AlBN₂ (space group Pmc2₁, orthorhombic), +1% (001) biaxial strain by CHGNet 0.3.0 (machine-learned potential) → strain energy 2.047 meV atom⁻¹, average in-plane normal stress (+ tensile, − compressive) 3.736 GPa
amorphous TeO2, interstitial H by HSE (remark: this method failed its lab check; a learned potential made the glass) → standard deviation of the (+1/0) trap level above EV among sites 0.31 eV, standard deviation of the (0/-1) trap level above EV among sites 0.35 eV, standard deviation of the (+1/-1) trap level above EV among sites 0.10 eV
HfSeTe (space group C2/m, monoclinic), neutral interstitial H, 36-atom supercell, referenced to the pure elements by r2SCAN+D3(BJ) → E_form 1.05 eV
MnFe₇ (space group I4/mmm, tetragonal) by r²SCAN (remark: without LO-TO splitting) → maximum zone-center phonon frequency (no LO-TO splitting) 292 cm-1
Sn₃Pb₃C₄Ge₂ (space group Cm, monoclinic) by r2SCAN+SOC → density of states N(E) averaged over approximately EF ± 0.4 eV 0.115 states/eV per atom, excess enthalpy over a mechanical mixture of Imm2 Pb₃C₂Ge and Imm2 Sn₃C₂Ge 4.679 meV atom⁻¹
C12H12N6O2 (space group P21/c) by r2SCAN+rVV10 → mh* (10° from a*) 5.2 m₀, hole effective mass along the b axis 9.1 m₀, mh* (10° from c) 19 m₀
Sc₄Ga₂O₉ (space group P2₁/c, monoclinic) by r²SCAN → magnetic moment per atom 0.00 μ_B/atom
LaAg₃P₂S₈ (space group C2/c, monoclinic), As-on-S substitution, 8f site at (0.13, 0.05, 0.02) by HSE → donor level (0/+) below Ec 2.76 eV, acceptor level (-/0) above Ev 1.34 eV, acceptor level (-/0) below Ec 1.70 eV
β-SnS by r2SCAN+rVV10 shifted to the HSE06 gap → computed absorption onset relative to the band gap 0.61 eV, energy at which direct absorption first reaches 10 per micrometre 1.69 eV, direct absorption coefficient at 589 nm 30 per μm, η_max of an ideal 0.5 μm thick solar cell (direct transitions only) 10.7 %
NiTa₄S₈ (space group P3̄m1, trigonal) by r2SCAN+rVV10 → electronic density of states N(EF) with SO coupling 0.19 per eV per atom, cohesive energy with SOC 5.80 eV per atom
C₆H₁₂FeN₈O₈ (space group P1̄, triclinic) by r2SCAN+rVV10 → magnetic moment per atom 0.00 μ_B/atom
SiSn (space group P6̄m2, hexagonal) by B3PW91 → mean atomic volume 27.2 Å³/atom
Fe₃BO₆ (space group Pnma, orthorhombic) by r2SCAN+U → computed VBM–CBM gap 2.19 eV
CaSm16Zn7Sb32 (space group I-42m) by r2SCAN+rVV10 → mean atomic volume 27.3 Å³/atom
PtS (space group P4₂/mmc, tetragonal), +1.5% [001]/[100] shear strain by LAK → computed lowest direct bandgap 0.799 eV; vs experimental value: unstrained PtS (P42/mmc): optical gap = 0.8 eV (298 K)
ZnCr2O6 (space group C2/m) by r2SCAN+SOC → orbital moment μL of Cr for b-axis magnetisation -0.013 Bohr magnetons, orbital moment μL of Cr for spins parallel to [0.27 0 1] -0.009 Bohr magnetons
Ba₂Pd₃PtGa₄ (space group P4̄m2, tetragonal) by r²SCAN → barium 5p occupation number per atom 5.9, band center ε_5p − EF of occupied Ba states -13.38 eV, palladium 4d occupation number per atom 9.4, band center ε_4d − EF of occupied Pd states -3.22 eV, platinum 5d occupation number per atom 9.1, band center ε_5d − EF of occupied Pt states -3.38 eV
famatinite Cu₃SbS₄ by r²SCAN → principal EFG component Vzz at the Sb site 0.52 ×10²¹ V/m², Sb quadrupolar asymmetry parameter ηQ 0.00, Sb NQCC (absolute value) 6.83 MHz, highest NQR transition frequency for Sb 2.05 MHz, principal EFG component Vzz at the S site 15.8 ×10²¹ V/m², S quadrupolar asymmetry parameter ηQ 0.06
Bi₅MnFe₄O₁₅ (space group P1, triclinic) by r2SCAN+U → avg. Bader charge (Bi) 1.95 e, avg. Bader charge (Mn) 1.83 e, avg. Bader charge (Fe) 1.89 e, avg. Bader charge (O) -1.28 e
CsNa₂CrO₄ (space group I4̄2m, tetragonal) by r2SCAN+U → electron band mass 5.00 m₀
Y₃InN₄ (space group R3̄m, rhombohedral) by r²SCAN → density 6.43 g/cm^3, ΔE vs. competing phases 41 meV atom⁻¹, E_coh 5.69 eV per atom
AlAs/AlP on AlAs0.25P0.75(001) by HSE06+SOC → conduction band lineup (AlP measured from AlAs) -0.211 eV, valence band lineup (AlAs measured from AlP) 0.613 eV, computed energy gap of AlAs 1.75 eV, computed energy gap of AlP 2.15 eV
primitive-mixed CuAu Cu₂ZnSnS₄ by r2SCAN+SOC (remark: The undoped crystal's own electrons and holes change the coefficient by 10 μV/K or more up to 10¹⁸ per cm³ at 300 K, up to 10²⁰ at 600 K and up to 10²⁰ at 900 K, and the second set's often at heavier doping and lower temperature too. Those values, of which some even have their sign reversed, hang on the gap, and on giving electrons and holes the same relaxation time. r2SCAN usually makes a gap too narrow. HSE06 gives these bands a gap of 0.98 eV) → undoped Seebeck coefficient at 300 K -142 μV K⁻¹, undoped Seebeck coefficient at 600 K -86 μV K⁻¹, undoped Seebeck coefficient at 900 K -68 μV K⁻¹
TlCuFeBr₅ (space group C2/c, monoclinic) by r2SCAN+U+rVV10 → magnetic moment per atom 0.62 μ_B/atom
Sc3Si (space group Pnma) by r²SCAN → principal EFG component Vzz at the Si site 1.97 ×10²¹ V/m², Si quadrupolar asymmetry parameter ηQ 0.79
Cs2V3O8 (space group P4bm) by r2SCAN+U → magnetic moment per atom 0.08 μ_B/atom
MgZnGaBr₇ (space group Cc, monoclinic) by HSE → mean atomic volume 34.4 Å³/atom
Li3Mn2NpS6 (space group C2/m) by HSE → computed band gap in one spin channel 3.35 eV
In₃GaP₄ (space group R3m, rhombohedral) by GGA-PBEsol → mean atomic volume 24.1 Å³/atom
Sb₄Se₃S₃ (space group Pmc2₁, orthorhombic), F-on-S substitution, Wyckoff position 2b at (0.5, 0.45, 0.27), most favourable chemical potential limit for the defect by r2SCAN+rVV10 with HSE06 band edges → defect formation energy E^f for a mid-gap Fermi level 0.28 eV
Hg₃BeTe₄ (space group I4̄2m, tetragonal) by r2SCAN+rVV10 → mean atomic volume 31.1 Å³/atom
Fm-3m Pt(100) on R-3m RbDyO2(10-11) by r2SCAN+rVV10 → shortest interatomic distance across the interface 2.07 angstrom, interfacial dipole energy 4.53 eV